Simulation summary

| crystal | symmetry | case | method | remark | result | experimental value |
|---|---|---|---|---|---|---|
| trigonal CaAlSiH | P3m1 | - | r2SCAN with spin–orbit coupling | The undoped crystal's own electrons and holes change the coefficient by 10 μV/K or more up to 10¹⁸ per cm³ at 600 K and up to 10¹⁹ at 900 K, and the second set's often at heavier doping and lower temperature too. Those values, of which some even have their sign reversed, hang on the gap, and on giving electrons and holes the same relaxation time. r2SCAN usually makes a gap too narrow. HSE06 gives these bands a gap of 0.89 eV | intrinsic Seebeck coefficient at 600 K with DOS scattering 308 μV/K; intrinsic Seebeck coefficient at 900 K with DOS scattering 165 μV/K | - |
| CoIr2Zn | R3m | - | r2SCAN with spin–orbit coupling | - | magnetocrystalline anisotropy K -6.68 MJ/m³; magnetocrystalline anisotropy energy -2.2 meV per magnetic atom; spin magnetization 0.57 T | - |
| cubic Ba2Ru3O9 | I23 | (100)-oriented surface, terminated by half a plane of Ba, with half a plane of O, half a plane of O, half a plane of Ba and RuO3 beneath | r2SCAN | - | magnetic moment within the atomic spheres of the uppermost Ru atoms 1.31 Bohr magnetons | - |
| orthorhombic CaSn2Sb2 | Cmcm | (010)-oriented surface | r2SCAN+rVV10 | - | surface energy per unit area 0.49 J m-2 | - |
| Bi12SiO20 | I23 | electrons | HSE06 with spin–orbit coupling | - | max. power factor/τ (T = 300 K) 6.5 ×10¹⁰ W/(m K² s); max. power factor/τ (T = 600 K) 13 ×10¹⁰ W/(m K² s); max. power factor/τ (T = 900 K) 18 ×10¹⁰ W/(m K² s) | - |
| SrZrSe3 | Pnma | - | r2SCANh | - | ΔE_f -1.93 eV atom⁻¹ | - |
| rhombohedral Sr2AgAs | R-3m | - | HSE06 | doubtful: it includes the strain energy of another functional's geometry | ΔE_f -0.76 eV atom⁻¹ | - |
| orthorhombic Ca2BiO2(AsO4) | Cmc21 | Bi_Ca center | r2SCAN with HSE06 band edges | further charges may be stable | zero-phonon line for hole capture in charge state -1 2.79 eV; classical NMP hole-capture barrier (initial charge state -1) 0.07 eV | - |
| tetragonal CsNa2VSe4 | I-42m | - | HSE06 | - | electron band mass 1.04 m_e | - |
| orthorhombic La4Cu2O9 | Pbcn | - | r2SCAN+U | - | calculated density 6.19 g/cc; formation energy ΔE_cp relative to the most competing phases 11 meV/atom | - |
| orthorhombic Sc2IrAuGa4 | Amm2 | - | r2SCAN | - | unscreened Drude plasma frequency ħω_p 3.89 eV; minimum unscreened ħω_p over polarizations 3.04 eV; first (lowest) plasmon energy 14.76 eV; opaque-surface solar absorptance α_sol 45 %; luminous transmittance T_lum for a 10 nm thin film 23 %; spectral width of the hyperbolic regime 0.00 eV | - |
| Hf3ZrZn4 | P4/mmm | - | r2SCAN | - | L* (CIELAB colour) 80; a* coordinate in CIELAB color space -2; b* coordinate in CIELAB colour space 1; CIE 1976 a,b chroma 2 | - |
| ScAlO3 | P21/m | holes | r2SCAN with spin–orbit coupling | - | Seebeck coefficient at room temperature and a carrier concentration of 1e+18 cm⁻³ 756 μV/K; Seebeck coefficient at room temperature and a carrier concentration of 1e+19 cm⁻³ 558 μV/K; Seebeck coefficient at room temperature and a carrier concentration of 1e+20 cm⁻³ 361 μV/K; Seebeck coefficient at room temperature and a carrier concentration of 1e+21 cm⁻³ 175 μV/K | - |
| tetragonal ruthenium dioxide (RuO2) | P42/mnm | - | r2SCAN+D4 | - | ΔE_f -1.23 eV atom⁻¹ | formation enthalpy -72.8 kcal/mol (298 K) |
| tetragonal ScPd9Zn2 | P4/mmm | - | r2SCAN | - | Sc 3d projected DOS at the Fermi level (states/eV per Sc atom) 0.55; Pd 4d projected DOS at the Fermi level (states/eV per Pd atom) 0.98; Zn 3d projected DOS at the Fermi level (states/eV per Zn atom) 0.017 | - |
| monoclinic CsLiSnO3 | P21/m | - | HSE06 | - | calculated direct band gap 4.27 eV; calculated E_g^SOC 4.10 eV; calculated min. direct gap (incl. SOC) 4.26 eV | - |
| trigonal MgZrCl6 | P-31c | - | r2SCAN+rVV10 | - | √⟨u²⟩ per Cartesian component for Mg at 298 K 0.149 Å; √⟨u²⟩ per Cartesian component for Zr at 298 K 0.136 Å; √⟨u²⟩ per Cartesian component for Cl at 298 K 0.156 Å | - |
| monoclinic LiMo2O4 | C2/c | - | r2SCAN+U | - | electron mass 6° off the a-axis 7.1 m_e; electron effective mass at 6° from the normal to the ab plane 19 m_e | - |
| orthorhombic SrAl4S7 | Pmn21 | - | r2SCAN | - | ω_LO,max 552 1/cm | - |
| tetragonal TiTa5Pt2 | P-4m2 | neutral Ta_Ti center, 32-atom cell, from the pure elements | HSE06 | doubtful: it includes the strain energy of another functional's geometry | defect formation enthalpy ΔH_f 0.55 eV | - |
| orthorhombic BaZnGa | Imm2 | - | r2SCAN | - | 5p orbital population per Ba atom (occupied states) 6.0; mean energy of the filled barium 5p states measured from the Fermi level -13.87 eV; 3d orbital population per Zn atom (occupied states) 10; mean energy of the filled zinc 3d states measured from the Fermi level -7.37 eV; 4s orbital population per Ga atom (occupied states) 1.6; mean energy of the filled gallium 4s states measured from the Fermi level -5.86 eV | - |
| monoclinic silver zinc phosphate (AgZnPO4) | P21 | O_i center | HSE06 | further charges may be stable | charge-state transition level (-/2-) referenced to the VBM 2.42 eV; charge-state transition level (-/2-) under the CBM 1.47 eV | - |
| La3Cu3Sb4 | I-43d | at 4 GPa | PBEsol | - | photon energy at which the absorption coefficient reaches 10 μm⁻¹ 1.120 eV; reflectance at 589 nm 54.12 %; real refractive index (589 nm) 4.622; k (589 nm) 2.948; real refractive index (193 nm) 1.183; k (193 nm) 2.270 | - |
| trigonal TlCdAsBr6 | P312 | - | r2SCAN+rVV10 | - | abs(C_Q) for As 1.46 MHz; frequency of the uppermost As NQR line 0.728 MHz; EFG V_zz (Br) -24.8 ×10²¹ V/m²; Br quadrupolar asymmetry parameter η_Q 1; abs(C_Q) for Br 185 MHz; frequency of the uppermost Br NQR line 107 MHz | - |
| orthorhombic CaCuGe | Pnma | - | r2SCAN | - | optical absorption per unit volume of a small spherical particle in water between 400 and 700 nm 13 μm²/μm³; optical absorption per unit volume of a small spherical particle in water between 700 and 1350 nm 7.8 μm²/μm³ | - |
| tetragonal ordered AlSb0.5As0.5 | I-42d | Sb_i center | HSE06 | further charges may be stable | charge-state transition level (3+/+) referenced to the VBM 0.24 eV; charge-state transition level (3+/+) under the CBM 1.59 eV | - |
| cubic strontium hexafluoroplumbate (SrPbF6) | Fm-3m | - | SevenNet-0 (machine-learned potential) | - | lowest optical phonon frequency at Γ (imaginary shown as negative) 23.38 1/cm | - |
| tetragonal Ta4Rh | I4/m | - | r2SCAN | - | cell volume per atom 17.1 A^3/atom | - |
| tetragonal TiVN | P4/nmm | - | r2SCAN | - | shear modulus 140 GPa; elastic modulus 351 GPa | - |
| monoclinic C13H22O | P21 | - | r2SCAN with spin–orbit coupling | - | spin splitting ΔE_VB 0.00 meV; SOC-induced conduction-band spin splitting 0.00 meV | - |
| rhombohedral ordered YSb0.5P0.5 | R-3m | - | r2SCAN+rVV10 | - | EFG V_zz (P) -0.58 ×10²¹ V/m²; P quadrupolar asymmetry parameter η_Q 0.00 | - |
| triclinic ZnInF5·7H2O | P-1 | - | r2SCAN+rVV10 | - | 3d orbital population per Zn atom (occupied states) 10; centre of gravity of the occupied Zn 3d states with respect to the top of the valence band -2.87 eV; 5s orbital population per In atom (occupied states) 0.4; centre of gravity of the occupied In 5s states with respect to the top of the valence band -5.29 eV; 5p orbital population per In atom (occupied states) 0.6; centre of gravity of the occupied In 5p states with respect to the top of the valence band -3.58 eV | - |